Calculated properties

With DFT (r2SCAN), we obtain for Zr4N (Cmce) an a-axis CTE at 300 K of 5.9 ppm/°C, a linear thermal expansion coefficient α_b at 300 K of 3.6 ppm/°C and a c-axis CTE at 300 K of 5.5 ppm/°C.
Calculations on tetragonal SrMoPO2 (P4/mmm) with hybrid DFT (HSE06) (remark: doubtful: it includes the strain energy of another functional's geometry) yield a formation energy per atom of -1.46 eV/atom.
With r²SCAN+rVV10 shifted to the HSE06 gap, we obtain for tetragonal Cs2RbPb2Cl7 (I4/mmm) a n_∞ of 1.83, an ε_∞ of 3.35, a refractive index at a wavelength of 589 nm of 1.91, a long-wavelength birefringence of 0.021, a birefringence value (Δn) at λ = 589 nm of 0.043 and a constringence of 14.
With HSE06 on a learned potential's paths, we obtain for Sc vacancy diffusion in pyrochlore Mn2Sc2O7 (ion charge: 3, path: the easiest) a migration energy ΔE_m of 1.96 eV.
Calculations on the orthorhombic barium cuprate(111) surface (Cmcm) with DFT (r2SCAN) yield a surface energy per unit area of 0.75 J/m^2.
With DFT (r2SCAN), we obtain for the (111) surface of L12 TiCo3 (Pm-3m) a work function Φ of 4.93 eV.
With hybrid DFT (HSE06), we obtain for Ruddlesden-Popper SrSm2Al2O7 (remark: 4f levels left out) a theoretical band gap of 5.06 eV.
Calculations on cubic RaPa2N4 (Fd-3m) with hybrid DFT (HSE06) yield a theoretical band gap of 3.39 eV.
Calculations on monoclinic Cs2InVI6 (C2/m) with hybrid DFT (HSE06) yield a theoretical band gap of 1.07 eV.
With DFT (r2SCAN), we obtain for neutral V_Ag in triclinic AgRhF6 (P-1) (Ag-rich) an unrelaxed formation energy E_f of 3.23 eV and a total magnetic moment change ΔM of 1 μ_B.
With r²SCAN+U+rVV10, we obtain for triclinic Tl23Cu8MoBr48 (P1) (remark: the magnetic order is undecided) a net magnetic moment μ of 0.04 Bohr magnetons per atom.
With r²SCAN+rVV10, we obtain for trigonal AcPdBr (P-3m1) an average volume per atom of 31.5 A^3/atom.
Calculations on Rb3NdTm2O6 (C2/m) with r²SCAN shifted to the HSE06 gap (remark: 4f levels left out) yield a photon energy at which the direct absorption coefficient reaches 1 μm⁻¹ of 5.14 eV, a theoretical offset of the absorption onset above the band gap of 0.15 eV, a photon energy at which the direct absorption coefficient reaches 10 μm⁻¹ of 5.41 eV, an α_dir(589 nm) of 0.00 per μm and a photovoltaic efficiency limit of a 0.5 μm film from direct optical transitions of 0.0 %.
Calculations on hexagonal CaYPd8B2 (P6/mmm) with DFT (r2SCAN) yield an average Ca Bader charge of 1.42 e, an average Y Bader charge of 1.85 e, an average Pd Bader charge of -0.45 e and an average B Bader charge of 0.16 e.
With DFT (r2SCAN), we obtain for monoclinic Ti3CO3 (P21/m) an interband imaginary permittivity ε″ at 3 eV of 4.0 and an interband imaginary permittivity ε″ at 5 eV of 7.4.
With DFT (r2SCAN), we obtain for rhombohedral BaSrCa2Ag4 (R-3m) a worst-axis ρ_0λ of 16.5 ×10⁻¹⁶ Ω m².
Calculations on Mg6Rh5In (Immm) with DFT (r2SCAN) yield an unscreened Drude plasma frequency ħω_p of 4.28 eV, a lowest unscreened intraband plasma energy over electric-field directions of 3.94 eV, a lowest plasmon excitation energy of 14.70 eV, a plasmonic quality factor −ε_1/ε_2 at 633 nm of 0.56, an α_s (opaque sample) of 36 % and a visible transmittance T_vis at a film thickness of 10 nm of 29 %.
With r²SCAN+U, we obtain for triclinic NiTe4O12 (P1) a B/G ratio of 1.40, a speed of sound (longitudinal) of 5.82 km/s, a speed of sound (transverse waves) of 3.52 km/s, a v_m of 3.89 km/s, a Debye temperature θ_D of 502 K and a κ_min of 1.3 W m-1 K-1.
With SCAN+rVV10, we obtain for tetragonal NbRu2Cu (P4/mmm) a formation energy per atom of -0.12 eV/atom.
With DFT (r2SCAN), we obtain for monoclinic PbZnSeTe (Cc) (remark: doubtful: this method may have relaxed the cell to another structure than the given one) a lowest zone-center optical phonon frequency (negative if imaginary) of 28.46 cm^-1 and a ⟨ε_∞⟩ of 10.00.
With r²SCAN+rVV10, we obtain for monoclinic C8H12MnN10O2 (Cc) an n-type DOS effective mass of 10 m₀, a conduction-band effective DOS at 300 K of 8.2e+20 cm⁻³, an energy distance to the next-lowest conduction band with the same spin orientation of 0.16 eV, a hole DOS effective mass of 19 m₀, a N_V (300 K) of 2.1e+21 cm⁻³ and a spacing between the uppermost valence band and the next one of like spin of 0.28 eV.
Calculations on V_Tb in hexagonal Tb3CuSnS7 (P63) with r²SCAN with HSE06 band edges yield a N_unpaired (excluding 4f, q = +1) of 0.00, a N_unpaired (excluding 4f, q = -1) of 0.00, a N_unpaired (excluding 4f, q = -2) of 1 and a N_unpaired (excluding 4f, q = -3) of 0.00.
With PET-OMAD-S (machine-learned potential), we obtain for rhombohedral KInS2 (R-3m) a formation energy per atom of -0.95 eV/atom.
With r²SCAN+rVV10 with HSE06 band edges, we obtain for V_Se in monoclinic Sb3AsSe6 (P21/m) (site 2e at 0.03 0.25 0.88, in the growth that favours it most) (remark: further charges may be stable) a defect formation energy at the valence band maximum (q = +2) of 0.58 eV and a defect formation energy at the valence band maximum (q = 0) of 0.83 eV.